formula  symmetry  functional  result
MgCdCu3Si  P63mc  DFT-PBEsol  unit cell volume 168.0 Å³; number of formula units Z 2; volume per atom 14.00 Å³
AcPt3  Pm-3m  DFT (r2SCAN)  unit cell volume (Z = 1) 79.48 Å³
Tl3Cr2O8  R-3m  r2SCAN+rVV10  unit cell volume (hexagonal axes, Z = 3) 595.1 Å³
SnHgSTe  R3m  DFT (LDA)  unit cell volume (hexagonal axes, 12 atoms) 383.1 Å³; volume per atom 31.93 Å³